In2ZrF6 [C2/m], (010) surface, 15.5 Å film; HSE06; computed Eg^dir 4.244 eV
cubic Al5AgS8 [F-43m, No. 216], 600 K; r2SCAN; lattice component of thermal conductivity (κl) 1.8 W/m·K; κ_lat without phonon-isotope scattering 1.8 W/m·K; κL at 100 nm grain size 1.5 W/m·K; phonon thermal diffusivity 0.82 mm²/s; isochoric heat capacity Cv 2.15 MJ/(m³ K); specific-heat-weighted anharmonic phonon linewidth in percent of frequency 4.9
monoclinic Sn3Zn2O8 [C2/m, No. 12], conduction-band electrons; r2SCAN + SOC; peak thermoelectric power factor per relaxation time at 300 K 2.0 ×10¹⁰ W/(m K² s); peak thermoelectric power factor per relaxation time at 600 K 5.6 ×10¹⁰ W/(m K² s); peak thermoelectric power factor per relaxation time at 900 K 10 ×10¹⁰ W/(m K² s)
stannite CdCu2GeSe4 [I-42m, No. 121]; r2SCAN; V/N 23.1 Å³ per atom
orthorhombic AuY2Te [Cmcm, No. 63]; r2SCAN+rVV10 (remark: without scattering by electrons; metallic, and in good metals electrons carry most of the heat; the lattice part leaves out scattering by electrons, so may be too high); κph,a (300 K, r2SCAN BTE) 4.79 W/m·K; lattice thermal conductivity along the b axis at 300 K (BTE, r2SCAN) 1.91 W/m·K; lattice thermal conductivity κL in the c direction at 300 K from the phonon BTE with the r2SCAN functional 6.16 W/m·K; direction-averaged phonon thermal conductivity of the isotopically pure crystal at 300 K from the Boltzmann transport equation with r2SCAN 4.33 W/m·K; maximum directional lattice thermal conductivity at 300 K from the Boltzmann transport equation with r2SCAN 6.16 W/m·K
nickelphosphide (Ni3P), under uniaxial strain of +2.4% in the [001] direction, other dimensions fixed; PBEsol; density of states N(E) averaged over approximately EF ± 0.4 eV 0.666 states/eV per atom; strain energy 5.131 meV/atom; applied uniaxial stress (σ > 0 for tension) 6.623 GPa
MgGa2TeO6 [C2/c], at 300 K; r2SCAN; lattice thermal conductivity along the a axis within a single 100 nm grain 4.4 W/m·K; κL along b in a single 100 nm grain 3.7 W/m·K; c-axis κph within one 100 nm crystallite 6.1 W/m·K
tetragonal Ir4Cr [I4/m, No. 87]; r2SCAN; d ln M/d ln V 1.95; bulk modulus under hydrostatic loading 313 GPa
Ba2TmNbO6 [Fm-3m], K on Ba's site; r2SCAN with HSE06 band edges (remark: 4f levels left out); transition level ε(−1/0) measured from the VBM 0.62 eV; transition level ε(−1/0) measured down from the CBM 3.88 eV
cubic BiIrTi [F-43m, No. 216]; AM05; hole conductivity effective mass (directional harmonic mean) 0.340 m_0
MgO, Ti_{Mg}–Al_{Mg}; PBE0; transition level ε(+2/+3) measured from the VBM 3.02 eV; transition level ε(+1/+2) measured from the VBM 4.94 eV; transition level ε(0/+1) measured from the VBM 6.80 eV
trigonal In4NPAs2 [P3m1, No. 156], (10-10) plane strained biaxially by -1.5%; GFN1-xTB (tight binding); V/N 24.2 Å³ per atom
Sn3Cd3Se5Te [P3m1], on the lattice of Sn3Ge3Se5Te; PBEsol; nearest-neighbor distance averaged over all atoms 2.872 Å; Cd-site bond length averaged over the 6 nearest neighbours 2.850 Å
CaNi6Zn6 [Immm]; r2SCAN; spectral width of the indefinite-permittivity range 0.00 eV; mean imaginary dielectric constant ε₂ due to interband transitions at wavelengths of 800 to 2500 nm 45
monoclinic LiH3As2O7 [C2/m, No. 12]; r2SCAN; distance to the convex hull 0.0 meV/atom; atomisation energy per atom 4.00 eV atom⁻¹; volumetric mass density 3.38 g/cm3
monoclinic As2Se3, Sn_{As}, 4e site at (0.37, 0.2, 0.76), most favorable growth conditions for the defect; r2SCAN+rVV10 with HSE06 band edges; formation energy for EF in the middle of the band gap 0.76 eV
P63/mmc Ti3Al(10-10) on F-43m CuI(100), fit 2; r2SCAN+rVV10; shortest distance across the interface 2.34 Å; interface dipole -0.516 eV
K-phase YSiO2N [C2/c, No. 15]; r2SCAN; modulus of elasticity in shear 68.8 GPa; Young modulus 175 GPa; Poisson's ratio σ 0.27; volumetric mass density 4.17 g/cm3; bulk modulus under hydrostatic loading 116 GPa; A^U 0.81
monoclinic TlVO2(SO4)·3H2O [P21, No. 4]; r2SCAN; elastic modulus c11 143 GPa; elastic modulus c12 15.7 GPa; elastic modulus c13 27.0 GPa; elastic modulus c22 44.8 GPa; elastic modulus c23 20.7 GPa; elastic modulus c33 50.7 GPa
trigonal PbCd2Sb2 [P-3m1, No. 164]; r2SCAN+rVV10; V/N 29.1 Å³ per atom
hexagonal CdSe(0001)A/Li2O(111); r2SCAN+rVV10; ideal work of separation (W_sep) 0.50 J/m²; shortest distance across the interface 2.40 Å; interface dipole 1.76 eV
tetragonal MgAg2SiTe4 [I-42m, No. 121], V_{Ag}, in the growth regime where the defect forms most readily; r2SCAN+rVV10 with HSE06 band edges; formation energy for EF in the middle of the band gap -0.04 eV
orthorhombic Ga2InAg [Pmm2, No. 25]; r2SCAN (remark: doubtful); density of states N(E) averaged over approximately EF ± 0.2 eV 0.393 states/eV per atom; average band velocity magnitude at EF 9.497 10⁵ m/s
tetragonal Mn2NbTi3 [P4/mmm, No. 123]; r2SCAN; absorptive part of the interband relative permittivity at 3 eV 24; absorptive part of the interband relative permittivity at 5 eV 11
monoclinic Mg2C3 [C2/m, No. 12], (100) plane strained biaxially by +3%; r2SCAN; V/N 11.2 Å³ per atom
Ba2BiSbO6(10-14) on an InGaSb2(112) [zincblende (110)] substrate; r2SCAN+rVV10 with HSE06 band edges; VBO (film relative to the substrate) -1.57 eV; CBO (film relative to the substrate) 1.02 eV
FeTi3S6 [P-31c]; r2SCAN; 3d orbital population per Fe atom (occupied states) 6.3; Fe 3d-band center vs. EF (occupied states) -3.77 eV; 3d orbital population per Ti atom (occupied states) 2.7; Ti 3d-band center vs. EF (occupied states) -3.41 eV; 3p orbital population per S atom (occupied states) 4.7; S 3p-band center vs. EF (occupied states) -4.00 eV
Sr5Ta4O15 [P-3m1]; r2SCAN; modulus of elasticity in shear 63.0 GPa; Young modulus 164 GPa; Poisson's ratio σ 0.30; volumetric mass density 7.27 g/cm3; bulk modulus under hydrostatic loading 136 GPa; A^U 0.69
orthorhombic NiFe3 [Cmmm, No. 65]; PBEsol+DMFT at 600 K with a fixed double counting; percentage of magnetic-ion-derived states at the poorer edge of the DMFT gap Eg, reported as 0 if Eg is zero or set by a wide band 0.00 %; DMFT average long-lived local moment per Fe atom 1.97 μ_B
substitutional In at the Ag(111)/Si(111) interface, on the Si site, 2D concentration of 1.95×10¹⁴ atoms per cm²; HSE06 (remark: another sort of site lies lower; a lone dopant may differ; an idealized interface; the same calculation in r2SCAN failed its lab check); n-type Schottky barrier height 0.87 eV; p-type Schottky barrier height 0.28 eV
tetragonal Cu3SbTe4 [I-42m, No. 121], He_{i}; r2SCAN+rVV10; binding energy Eb of one inserted He atom -0.61 eV; volume occupied by a single inserted He atom 4.0 Å³; change in total cell magnetisation on addition of one helium atom 0.00 μ_B
tetragonal Rh4Mg3La [P4/mmm, No. 123]; r2SCAN; electric field gradient (EFG) Vzz at lanthanum nuclei 0.78 ×10²¹ V/m²; asymmetry parameter of the electric field gradient at La 0.00; absolute value of the nuclear quadrupole coupling constant of lanthanum 3.86 MHz; highest nuclear quadrupole resonance frequency of lanthanum 0.828 MHz; electric field gradient (EFG) Vzz at rhodium nuclei -4.37 ×10²¹ V/m²; asymmetry parameter of the electric field gradient at Rh 0.56